At the DFT-r2SCAN level, tetragonal Zr10MnSb5 (I422) shows a net moment of 0.00 μB/atom.
According to DFT-r2SCAN, hexagonal Zr6Re6AlSi5 (P-62m) has a net moment of 0.00 μB/atom.